Simulation summary

Formula, Space group, Theory, Remark, Result
Ta2MoFe, P4/mmm, PBEsol, -, magnetic moment per formula unit 0.49 μB
trigonal LiTlSe (lithium thallium selenide), "P3m1, no. 156", r²SCAN+rVV10, -, magnetic moment 0.00 μB per formula unit
orthorhombic Gd₄Te₇ (gadolinium telluride), "Pban, no. 50", r2SCAN, the magnetic order is undecided, total spin moment per formula unit 0.00 μB
orthorhombic Bi₃GaO₆ (bismuth gallium oxide), "Cmc2₁, no. 36", HSE06, -, total spin moment per formula unit 0.00 μB
Ti2NbB4, Pmm2, PBEsol, -, total magnetization 0.00 μB per formula unit
trigonal GdAu₃O₆ (gadolinium gold oxide), "P31m, no. 157", HSE06, the magnetic order is undecided, net magnetic moment 7.0 μB/formula unit
Cs2KNiBr6, P-3m1, r²SCAN+U+rVV10, -, magnetic moment 1.0 μB per formula unit
orthorhombic Fe-Co-Ni compound Fe₃Co₂Ni, "Cmmm, no. 65", PBEsol, another spin order may be lower, total magnetic moment per formula unit 12.41 Bohr magnetons
rhombohedral Ga₈Te₃S₅, "R3m, no. 160", optB86b-vdW, -, magnetic moment 0.00 μB/formula unit
rhombohedral W₂Mn₃Si (tungsten manganese silicide), "R3̄m, no. 166", r2SCAN, -, total magnetic moment per formula unit 0.00 Bohr magnetons
Y2Fe2O3S3, P-4m2, PBEsol, another spin order may be lower, magnetic moment per formula unit 4.26 μB
tetragonal Mn-Fe-Ni compound Mn₃FeNi₂, "P4/mmm, no. 123", optB86b-vdW, another spin order may be lower, magnetic moment 11.66 μB/formula unit
cubic Sr-Zr compound SrZr₆₃, "Im3̄m, no. 229", r2SCAN, the magnetic order is undecided, magnetic moment per formula unit 1.84 μB
triclinic tungsten triselenide, "P1, no. 1", r²SCAN+rVV10, -, magnetic moment per formula unit 0.00 μB
hexagonal K₂HgCdSb₂ (potassium mercury cadmium antimonide), "P6̄m2, no. 187", r²SCAN+rVV10, -, total magnetic moment 0.00 μB/formula unit
triclinic MnPtO₄ (manganese platinum oxide), "P1̄, no. 2", LDA, -, net moment 0.00 μB/formula unit
rock salt europium(II) sulfide, -, PBE0, -, magnetic moment per formula unit 7.0 μB
monoclinic Cu₂CoB₂O₆, "P2₁/c, no. 14", r²SCANh, the magnetic order is undecided, net magnetic moment 0.00 μB/formula unit
orthorhombic La-In-Sn compound La₈In₂Sn, "Immm, no. 71", r2SCAN, -, total magnetization 0.00 μB per formula unit
cubic Pt-Cu-Ga compound PtCu₆Ga, "Fm3̄m, no. 225", r2SCAN, -, total spin moment per formula unit 0.00 μB
monoclinic gadolinium calcium oxyborate, "Cm, no. 8", BLYP, in its own antiferromagnetic order, magnetic moment 0.00 μB/formula unit
CoPt3Ni2Si3, I-4m2, AM05, -, total spin moment 0.26 μB/formula unit
monoclinic Ba-Ru-Ga compound Ba₂Ru₃Ga₈, "C2/m, no. 12", r2SCAN, -, magnetic moment 0.00 μB per formula unit
vacancy-ordered double perovskite cesium titanium(IV) iodide, -, r²SCAN+rVV10, -, magnetic moment 0.00 μB per formula unit
MnAsS4, C2/m, HSE06, -, net magnetic moment 2.30 μB per formula unit
MnCo7, P4/mmm, PBEsol, another spin order may be lower, magnetic moment per formula unit 9.62 μB
LiMgH3, C2/m, r2SCAN, -, net magnetic moment 0.00 μB per formula unit
trigonal Ru-Ir-Ni compound RuIrNi, "P3m1, no. 156", PBEsol, doubtful, net moment per formula unit 0.00 μB
rhombohedral NH₄Cl₃, "R3m, no. 160", rev-vdW-DF2, -, total magnetic moment per formula unit 0.00 μB
tetragonal Tc-Al compound Tc₄Al₃, "I4/mmm, no. 139", r2SCAN, -, magnetic moment 0.00 μB per formula unit
rhombohedral BiFeO3, R3c, rVV10, in its own antiferromagnetic order, total spin moment 0.00 μB/formula unit
monoclinic Ba₃YCr₄(PO₄)₈, "C2, no. 5", r²SCAN+U, the magnetic order is undecided, magnetic moment per formula unit 9.00 μB